{"formula": "thorium digermanide", "sg": "No. 65", "xc": "PBEsol", "volume of the unit cell (12 atoms) [Å³]": 272.5, "volume per atom [Å³]": 22.71}
{"formula": "GeO4Si", "sg": "No. 4", "xc": "r²SCAN", "unit-cell volume [Å³]": 184.7, "number of formula units Z": 2, "volume per atom [Å³]": 15.39}
{"formula": "Se3Ti2", "sg": "No. 11", "xc": "PBEsol", "cell volume V (Z = 2) [Å³]": 194.6}
{"formula": "As2Nb3Sb2Ta", "sg": "No. 25", "xc": "PBE", "conventional cell volume (8 atoms) [Å³]": 159.2}
{"formula": "InNaO", "sg": "No. 123", "xc": "SevenNet-0 (machine-learned potential)", "cell volume [Å³]": 52.15, "number of atoms in the cell": 3}
{"formula": "Cu2MgO8P2", "sg": "No. 1", "xc": "r²SCAN", "volume of the unit cell (13 atoms) [Å³]": 142.3, "volume per atom [Å³]": 10.95}
{"formula": "tristrontium aluminate", "sg": "No. 139", "xc": "r²SCAN", "unit-cell volume (Z = 2) [Å³]": 283.4}
{"formula": "As3Be2PPbSn", "sg": "No. 1", "xc": "HSE06", "cell volume V [Å³]": 175.2, "number of atoms in the cell": 8, "volume per atom [Å³]": 21.91}
{"formula": "CaCoF5", "sg": "Immm", "xc": "r²SCAN", "volume of the unit cell [Å³]": 203.6, "number of formula units Z": 2}
{"formula": "ordered Ga0.5Al0.5Sb", "sg": "No. 156", "xc": "MACE-MPA-0 (machine-learned potential)", "unit cell volume [Å³]": 119.4, "number of atoms in the cell": 4, "volume per atom [Å³]": 29.86}
{"formula": "Sr2BN2F", "sg": "Pnma", "xc": "r²SCAN", "unit cell volume [Å³]": 393.1, "number of atoms in the cell": 24}
{"formula": "AlInTe3", "sg": "No. 9", "xc": "r²SCAN", "unit cell volume [Å³]": 698.8, "number of atoms in the cell": 20}
{"formula": "AlCu2InS4", "sg": "No. 82", "xc": "PBE", "cell volume V [Å³]": 324.1, "number of formula units Z": 2}
{"formula": "C9H15F3O3", "sg": "P63", "xc": "r2SCAN+rVV10", "unit cell volume [Å³]": 503.4, "number of atoms in the cell": 60}
{"formula": "AsMoP", "sg": "No. 12", "xc": "r²SCAN", "unit cell volume (Z = 4) [Å³]": 191.3}
{"formula": "CGeSiSn", "sg": "No. 156", "xc": "rev-vdW-DF2", "unit cell volume [Å³]": 150.4, "number of formula units Z": 2, "volume per atom [Å³]": 18.80}